Task: estimate the r2SCAN with spin–orbit coupling result for InAlO2 (R-3m) (remark: The undoped crystal's own electrons and holes change the coefficient by 10 μV/K or more up to 10¹⁸ per cm³ at 300 K, up to 10¹⁹ at 600 K and up to 10¹⁹ at 900 K, and the second set's often at heavier doping and lower temperature too. Those values hang on the gap, and on giving electrons and holes the same relaxation time. r2SCAN usually makes a gap too narrow. HSE06 gives these bands a gap of 0.38 eV).
Answer: undoped conductivity over relaxation time (300 K) 0.12 ×10¹⁸ per Ω m s, undoped conductivity over relaxation time (600 K) 2.6 ×10¹⁸ per Ω m s and undoped conductivity over relaxation time (900 K) 8.4 ×10¹⁸ per Ω m s

Q: What does r2SCAN with spin–orbit coupling give for Hg4Te3Se (Pmn21) (remark: The undoped crystal's own electrons and holes change the coefficient by 10 μV/K or more up to 10¹⁹ per cm³ at 300 K, up to 10²⁰ at 600 K and up to 10²⁰ at 900 K, and the second set's often at heavier doping and lower temperature too. Those values, of which some even have their sign reversed, hang on the gap, and on giving electrons and holes the same relaxation time. r2SCAN usually makes a gap too narrow. HSE06 gives these bands no gap)?
A: The undoped conductivity over relaxation time (c, 300 K) is 0.50 ×10¹⁸ per Ω m s, the undoped conductivity over relaxation time (c, 600 K) is 1.7 ×10¹⁸ per Ω m s and the undoped conductivity over relaxation time (c, 900 K) is 3.2 ×10¹⁸ per Ω m s.

Task: estimate the HSE06 with spin–orbit coupling result for Ag2Ga2Te3S (C2).
Answer: undoped conductivity over relaxation time (best conducting, 900 K) 0.0011 ×10¹⁸ per Ω m s, undoped conductivity over relaxation time (second, 900 K) 0.00097 ×10¹⁸ per Ω m s and undoped conductivity over relaxation time (third, 900 K) 0.00095 ×10¹⁸ per Ω m s

Task: estimate the HSE06 with spin–orbit coupling result for Ag2MgSnSe4 (I-4).
Answer: undoped conductivity over relaxation time (a, 900 K) 0.0018 ×10¹⁸ per Ω m s and undoped conductivity over relaxation time (c, 900 K) 0.0019 ×10¹⁸ per Ω m s

Q: What does r2SCAN with spin–orbit coupling give for CuRhS2 (R-3m) (remark: The undoped crystal's own electrons and holes change the coefficient by 10 μV/K or more up to 10¹⁸ per cm³ at 600 K and up to 10¹⁹ at 900 K, and the second set's often at heavier doping and lower temperature too. Those values, of which some even have their sign reversed, hang on the gap, and on giving electrons and holes the same relaxation time. r2SCAN usually makes a gap too narrow. HSE06 gives these bands a gap of 1.65 eV)?
A: The undoped conductivity over relaxation time (600 K) is 0.0055 ×10¹⁸ per Ω m s and the undoped conductivity over relaxation time (900 K) is 0.16 ×10¹⁸ per Ω m s.

Task: estimate the HSE06 with spin–orbit coupling result for AgInTeS4 (Imma).
Answer: undoped conductivity over relaxation time (600 K) 0.00023 ×10¹⁸ per Ω m s and undoped conductivity over relaxation time (900 K) 0.016 ×10¹⁸ per Ω m s

Q: What does r2SCAN with spin–orbit coupling give for Ga8As7P (F-43m)?
A: The undoped conductivity over relaxation time (600 K) is 0.00018 ×10¹⁸ per Ω m s and the undoped conductivity over relaxation time (900 K) is 0.0086 ×10¹⁸ per Ω m s.

Q: What does r2SCAN with spin–orbit coupling give for K2AgAs (Cmcm)?
A: The undoped conductivity over relaxation time (900 K) is 0.0013 ×10¹⁸ per Ω m s.

Q: What does r2SCAN with spin–orbit coupling give for CaMgTe2 (R-3m)?
A: The undoped conductivity over relaxation time (a, 900 K) is 4.3e-05 ×10¹⁸ per Ω m s and the undoped conductivity over relaxation time (c, 900 K) is 6.4e-05 ×10¹⁸ per Ω m s.

Q: What does r2SCAN with spin–orbit coupling give for CaZnAs (C2/m) (remark: The undoped crystal's own electrons and holes change the coefficient by 10 μV/K or more up to 10¹⁸ per cm³ at 600 K and up to 10¹⁹ at 900 K, and the second set's often at heavier doping and lower temperature too. Those values hang on the gap, and on giving electrons and holes the same relaxation time. r2SCAN usually makes a gap too narrow. HSE06 gives these bands a gap of 0.77 eV)?
A: The undoped conductivity over relaxation time (300 K) is 1.3e-05 ×10¹⁸ per Ω m s, the undoped conductivity over relaxation time (600 K) is 0.014 ×10¹⁸ per Ω m s and the undoped conductivity over relaxation time (900 K) is 0.20 ×10¹⁸ per Ω m s.

Q: What does HSE06 with spin–orbit coupling give for BeSnSb2 (I-42d)?
A: The undoped conductivity over relaxation time (300 K) is 0.00083 ×10¹⁸ per Ω m s, the undoped conductivity over relaxation time (600 K) is 0.097 ×10¹⁸ per Ω m s and the undoped conductivity over relaxation time (900 K) is 0.63 ×10¹⁸ per Ω m s.

Q: What does HSE06 with spin–orbit coupling give for LiCaSb (Pnma)?
A: The undoped conductivity over relaxation time (a, 600 K) is 0.00021 ×10¹⁸ per Ω m s, the undoped conductivity over relaxation time (a, 900 K) is 0.011 ×10¹⁸ per Ω m s, the undoped conductivity over relaxation time (b, 600 K) is 0.00018 ×10¹⁸ per Ω m s, the undoped conductivity over relaxation time (b, 900 K) is 0.011 ×10¹⁸ per Ω m s, the undoped conductivity over relaxation time (c, 600 K) is 0.00015 ×10¹⁸ per Ω m s and the undoped conductivity over relaxation time (c, 900 K) is 0.0092 ×10¹⁸ per Ω m s.